First-principles data

## NiU<sub>2</sub>O<sub>6</sub> (nickel uranium oxide) (P321, #150)
r²SCAN+U results
electron band mass: 17.00 m0

## strontium carbonate (SrCO<sub>3</sub>) (C2/c, #15)
hybrid DFT (HSE06) results
calculated direct band gap: 7.08 eV
calculated electronic band gap E<sub>g</sub> with SOC included: 7.03 eV

## As2 K2 Si1 (Ibam, #72)
r²SCAN+rVV10 results
rms displacement of K along the a axis at 298 K: 0.149 Å
u<sub>rms</sub>(K) along b at 298 K: 0.151 Å
K c-axis RMS displacement at 298 K: 0.165 Å
rms displacement of Si along the a axis at 298 K: 0.111 Å
u<sub>rms</sub>(Si) along b at 298 K: 0.115 Å
Si c-axis RMS displacement at 298 K: 0.102 Å

## SrScF5 (P-1)
DFT (r2SCAN) results
enthalpy of formation: -4.21 eV/atom

## Ca<sub>2</sub>Ce<sub>3</sub>NpN<sub>6</sub> (calcium cerium neptunium nitride) (C2/m, #12)
DFT (r2SCAN) results
density of states at the Fermi level with spin-orbit coupling: 0.54 per eV per atom

## La6 Sb1 Si2 (Immm, #71)
DFT (r2SCAN) results
partial DOS of La 5d states at E<sub>F</sub> per eV and La atom: 0.87
partial DOS of La 4f states at E<sub>F</sub> per eV and La atom: 0.082
partial DOS of Si 3p states at E<sub>F</sub> per eV and Si atom: 0.14
partial DOS of Sb 5s states at E<sub>F</sub> per eV and Sb atom: 0.008
partial DOS of Sb 5p states at E<sub>F</sub> per eV and Sb atom: 0.081

## Cu3NbTe2Se2 (Cmm2)
DFT (r2SCAN) results
average volume per atom: 24.6 Å3/atom

## Ag1 Se1 Te1 Y1 (P2<sub>1</sub>, #4)
r²SCAN+rVV10 results
occupied Te 5p band center relative to the valence band maximum: -2.63 eV
occupation n_4p per Se atom: 4.8
occupied Se 4p band center relative to the valence band maximum: -3.23 eV

## beta-strontium cyanamide
DFT (r2SCAN) results
average static dielectric constant: 7.3
average polar optical phonon (POP) energy: 47 meV
⟨ħω_ph⟩: 64 meV

## Nb3 Sb2 Te5 (I-43m, #217), missing Sb atom, Δμ at the growth limit of lowest defect ΔH<sub>f</sub>
r²SCAN with HSE06 band edges results
defect formation energy ΔH<sub>D</sub>,q (q = +2, E<sub>F</sub> = E<sub>V</sub>): 1.54 eV
defect formation energy ΔH<sub>D</sub>,q (q = +1, E<sub>F</sub> = E<sub>V</sub>): 1.46 eV
defect formation energy ΔH<sub>D</sub>,q (q = 0, E<sub>F</sub> = E<sub>V</sub>): 2.07 eV
defect formation energy ΔH<sub>D</sub>,q (q = -1, E<sub>F</sub> = E<sub>V</sub>): 2.74 eV
defect formation energy ΔH<sub>D</sub>,q (q = -2, E<sub>F</sub> = E<sub>V</sub>): 3.61 eV
defect formation energy ΔH<sub>D</sub>,q (q = -3, E<sub>F</sub> = E<sub>V</sub>): 4.93 eV

## intermetallic Ba<sub>5</sub>Sr<sub>2</sub>Ca<sub>5</sub> (C2/m, #12)
DFT (r2SCAN) results
mean net atomic charge of Ba from Bader analysis: 0.40 e
mean net atomic charge of Sr from Bader analysis: 0.59 e
mean net atomic charge of Ca from Bader analysis: -0.64 e

## ScCo<sub>2</sub>B<sub>4</sub> (scandium cobalt boride) (Immm, #71)
DFT (r2SCAN) results
occupation n_3d per Sc atom: 2.0
occupied Sc 3d band centre relative to E<sub>F</sub>: -3.59 eV
occupation n_3d per Co atom: 7.7
occupied Co 3d band centre relative to E<sub>F</sub>: -2.38 eV
occupation n_2p per B atom: 2.6
occupied B 2p band centre relative to E<sub>F</sub>: -4.68 eV

## CaY<sub>2</sub>O<sub>4</sub> (calcium yttrium oxide) (Cmcm, #63), missing Y atom, Δμ at the growth limit of lowest defect ΔH<sub>f</sub>
r²SCAN with HSE06 band edges results
remark: further charges may be stable
energy of defect formation with the Fermi level at the gap centre: 1.49 eV

## scandium disilicate (Sc<sub>2</sub>Si<sub>2</sub>O<sub>7</sub>) (P4<sub>3</sub>2<sub>1</sub>2, #96), (101) face
DFT (r2SCAN) results
E<sub>vac</sub> − E<sub>VBM</sub>: 7.33 eV

## rhombohedral CrVMo₂O₆ (R3), at 600 kelvin
r²SCAN+U results
phonon thermal conductivity along the a axis: 11 W/(m K)
LTC along the b-axis: 11 W/(m K)
lattice thermal conductivity along [001]: 12 W/(m K)

## FeNiRh4In2 (P4/mmm)
r²SCAN + spin-orbit coupling results
orbital moment per Fe atom (M ∥ c): 0.055 Bohr magnetons
orbital moment per Ni atom (M ∥ c): 0.081 Bohr magnetons
orbital moment per Rh atom (M ∥ c): 0.028 Bohr magnetons
μ<sub>orb</sub> of Fe (spins ∥ a): 0.053 Bohr magnetons
μ<sub>orb</sub> of Ni (spins ∥ a): 0.073 Bohr magnetons
μ<sub>orb</sub> of Rh (spins ∥ a): 0.026 Bohr magnetons

## dinickel phosphide (Ni<sub>2</sub>P) (Fm-3m, #225)
DFT (r2SCAN) results
shear modulus: 62.5 GPa
modulus of elasticity in tension: 170 GPa
lateral contraction ratio ν: 0.36
calculated density: 7.00 g cm⁻³
hydrostatic bulk modulus: 200 GPa
elastic anisotropy index Aᵁ: 0.71
measured: Ni2P (P-62m): density 7.331 g/cm³ (x-ray)

## ZrNb<sub>3</sub>C<sub>3</sub> (zirconium niobium carbide) (R3m, #160), P = 4.5 GPa
DFT-PBEsol results
average volume per atom: 12.5 Å3/atom

## pyrite iron disulphide
DFT (r2SCAN) results
bulk elastic modulus: 155 GPa
measured: bulk modulus 142.7 GPa (pyrite, 298 K, adiabatic, from single-crystal constants)

## B1 Eu1 O4 Sr1 (Pnma, #62)
DFT (r2SCAN) results
density-of-states mass of conduction electrons: 8.5 m0
effective density of states at the conduction band edge at 300 K: 6.2e+20 per cm³
energy separation to the next conduction band of the same spin: 0.00 eV
spin splitting between the conduction band edges: 3.27 eV
hole mass: 7.4 m0
m*<sub>DOS</sub>,h: 4.6 m0

## indium bismuthide (InBi) (P4/nmm, #129), hole-type charge carriers
HSE06 + spin-orbit coupling results
Seebeck coefficient α for a doping density of 1e+18/cm³ at 600 K: 44 uV/K
Seebeck coefficient α for a doping density of 1e+19/cm³ at 600 K: 45 uV/K
Seebeck coefficient α for a doping density of 1e+20/cm³ at 600 K: 50 uV/K
Seebeck coefficient α for a doping density of 1e+21/cm³ at 600 K: 41 uV/K

## MgInAlO<sub>4</sub> (magnesium indium aluminum oxide) (R3m, #160), +2% uniaxial strain parallel to [0001]
DFT-PBEsol results
strain-induced change in total energy: 2.617 meV atom⁻¹
uniaxial stress (tension positive): 3.927 GPa

## GaAlTeS (P3m1)
r²SCAN shifted to the HSE06 gap + spin-orbit coupling results
refractive index perpendicular to the c axis at 589 nm: 3.01
real part of the refractive index for E ∥ c at 589 nm: 2.88

## intermetallic ScCdSn (Cmmm, #65)
DFT (r2SCAN) results
ε<sub>1</sub> at 633 nm: -4.7
imaginary permittivity ε″ at 633 nm: 26